First-principles data

formula & space group & functional & remark & result \\
\hline
monoclinic La₅Ni₂Cu₅ intermetallic & C2/m, #12 & DFT (r2SCAN) & - & net moment per formula unit 0.00 μB \\
W2VSnS8 & Imm2 & DFT (LDA) & another spin order may be lower & net moment 0.79 μB/formula unit \\
orthorhombic magnesium zinc oxide (MgZn₄O₅) & Cmc2₁, #36 & DFT (r2SCAN) & - & magnetic moment 0.00 μB/formula unit \\
cubic cesium ruthenium iodide (Cs₂RuI₆) & Fm3̄m, #225 & DFT (r2SCAN) & another spin order may be lower & total magnetic moment 2.00 μB per formula unit \\
tetragonal ScMnRh₂ intermetallic & P4/mmm, #123 & DFT (r2SCAN) & - & net moment 4.50 μB/formula unit \\
tetragonal cobalt platinum phosphide (CoPt₅P) & P4/mmm, #123 & DFT (r2SCAN) & - & magnetic moment 0.00 μB/formula unit \\
hexagonal YPt₃Ga₂ intermetallic & P6/mmm, #191 & DFT (r2SCAN) & - & magnetic moment 0.00 μB/formula unit \\
tetragonal copper indium tin selenide (CuInSnSe₄) & I4̄, #82 & HSE06+D3 & - & net magnetic moment 0.00 μB/formula unit \\
tetragonal HgGa₂SiSb₄ & I4̄2m, #121 & r2SCAN+rVV10 & - & net moment 0.00 μB/formula unit \\
orthorhombic vanadium(III) oxide chloride (VOCl) & Pmmn, #59 & DFT (PBEsol) & in its own antiferromagnetic order & net magnetic moment 0.00 μB/formula unit \\
RhZr3Te3 & P63/m & r2SCAN+rVV10 & the magnetic order is undecided & net moment 1.19 μB/formula unit \\
hexagonal Fe₂CoNi intermetallic & P6̄m2, #187 & DFT (r2SCAN) & another spin order may be lower & net moment 7.65 μB/formula unit \\